Computed values

MgIn2SnAs4 in I-42m, Zr on In's site by DD-RSH-CAM => (+/0) thermodynamic transition level above the valence band edge 1.04 eV, (+/0) thermodynamic transition level below the conduction band edge 0.00 eV
Al₂Cu in No. 141 by PET-OMAD-S (machine-learned potential) => ΔHf -0.10 eV/atom; vs experiment: Al2Cu (I4/mcm): formation enthalpy = -9.75 kcal/mol (298 K)
Tl₂CuBr₄ in No. 123 by r2SCAN+rVV10 shifted to the HSE06 gap => refractive index for 589 nm light polarised normal to the c axis 1.37, RI at 589 nm (along c) 2.01
KBaAg₂Po₄ in No. 107 by r2SCAN => ΔHf -0.74 eV/atom
(101) TiW₇ surface in No. 123 by r2SCAN => surface energy 3.74 J/m2
half-Heusler GdAuPb by r2SCAN => incompressibility 78 GPa
LaZnZr₂N₄ in No. 63 by r2SCAN => average La Bader charge 1.85 e, average Zn Bader charge 0.93 e, average Zr Bader charge 2.16 e, average N Bader charge -1.78 e
lanthanum orthoniobate in No. 88, +1.5% axial strain in the [001] direction by PBEsol => E_strained − E_unstrained 1.218 meV atom⁻¹, σ (uniaxial, tension positive) 1.873 GPa
β-trisilicon tetranitride, N-site O adjacent to Si-site Hf by r2SCAN => lowest energy found relative to the nearest-neighbour configuration for defects 3.38 Å apart in charge state +1 0.76 eV, lowest energy found relative to the nearest-neighbour configuration for defects 3.91 Å apart in charge state +1 0.71 eV
KGdW2O8 in C2/c by r2SCAN => ΘCW -0.22 K
V₄InC₂As in No. 187, vanadium-site Cr (site 2 of 2), 1 out of 16 by LDA => DOS within ~0.4 eV of EF 0.669 states/eV per atom
Cr₂SbS₂ in No. 11 by r2SCAN => magnetic moment per atom 0.00 μB/atom
YSc₂S₃ in No. 164 by r2SCAN => cell length a 3.758 Å, lattice parameter c 9.223 Å, density ρ 4.048 g/cm3, average nearest-neighbour interatomic distance 2.637 Å, shortest interatomic distance d_min 2.615 Å
Ba₃Sc₄O₉ in No. 166 by r2SCAN (remark: has imaginary modes) => minimum phonon frequency (negative if imaginary) -87 cm^-1, largest phonon frequency in the Brillouin zone 728 cm^-1
WIr₂Zn₂ in No. 65 by r2SCAN => dNN(Zn–Zn) 2.64 Å, minimum iridium–zinc bond distance d_min 2.65 Å, minimum tungsten–iridium bond distance d_min 2.70 Å
Ba₃Mg₂In₄ in No. 12 by r2SCAN => shear modulus G 16.0 GPa, modulus of elasticity in tension 40.7 GPa, Poisson's ratio ν 0.27, density ρ 4.88 g/cm3, bulk modulus of elasticity 28.8 GPa, universal anisotropy index (5G_V/GR + KV/KR − 6) 0.74